Simulation summary

Formula	Symmetry	Functional	Unit-cell volume (24 atoms) [Å³]	Volume per atom [Å³]
MoO8TaV2	Cmmm, #65	GGA-PBE	263.5	10.98